DFT results

## KZn₄B₃O₉ (space group P2/c, #13)
GGA-PBE results
conventional cell volume (34 atoms): 452.9 Å³

## VGe₂ (space group I4/mmm, #139)
OFR2 results
conventional cell volume: 86.06 Å³
number of atoms in the cell: 6
volume per atom: 14.34 Å³

## In₃₂CP₃₁ (space group P-43m, #215)
r2SCAN+rVV10 results
conventional cell volume: 1609 Å³
number of formula units Z: 1

## MnZnTe₂ (space group P-4m2, #115)
r2SCAN+rVV10 results
conventional cell volume: 117.7 Å³
number of atoms in the cell: 4

## Pd₃As₅Br₂₁ (space group P-1, #2)
r2SCAN+rVV10 results
conventional cell volume (Z = 2): 1848 Å³
volume per atom: 31.86 Å³

## γ′-GaSe (space group R-3m, #166)
rev-vdW-DF2 results
conventional cell volume (hexagonal axes, Z = 6): 300.1 Å³
volume per atom: 25.01 Å³

## geversite (PtSb₂)
GGA-PBE results
conventional cell volume: 281.4 Å³
number of formula units Z: 4
volume per atom: 23.45 Å³

## rutile-type TaO₂
GGA-PBEsol results
conventional cell volume: 69.87 Å³
number of atoms in the cell: 6

## RuIr2Zn6Pd3 (space group Cmmm)
optPBE-vdW results
conventional cell volume (24 atoms): 343.9 Å³
volume per atom: 14.33 Å³

## RhAg7 (space group Fm-3m)
r²SCAN results
conventional cell volume (Z = 4): 535.9 Å³
volume per atom: 16.75 Å³

## CuPt-type AlInP₂
GFN1-xTB (tight binding) results
conventional cell volume (hexagonal axes, 12 atoms): 285.5 Å³
volume per atom: 23.79 Å³

## In₂MgS₄ (space group P-1, #2)
r2SCAN+rVV10 results
conventional cell volume (28 atoms): 665.0 Å³
volume per atom: 23.75 Å³